With r2SCAN, we obtain for Dy5Tl3 [I4/mcm] a permittivity at 633 nm (ε1) of -3.4 and a permittivity at 633 nm (ε2) of 11.
With r2SCAN, we obtain for Sr$_6$Au$_3$P [P2$_1$/c] a formation energy of -0.8 eV/atom.
Calculations on F on O's site in Ca4Ta2O9 [P21/c] (site 4e at 0.2 0.7 0.63) with r2SCAN with HSE06 band edges (remark: further charges may be stable) yield a unpaired electrons (charge +1) of 0.00 and a unpaired electrons (charge 0) of 1.
Calculations on a Zr$_{\mathrm{Y}}$ center in Y$_4$Hf$_3$O$_{12}$ [P-1] (most favourable growth environment for this defect, position 2i, (x, y, z) = (0.11, 0.13, 0.4)) with r2SCAN with HSE06 band edges (remark: further charges may be stable) yield a formation energy with Fermi level in mid gap of -1.09 eV.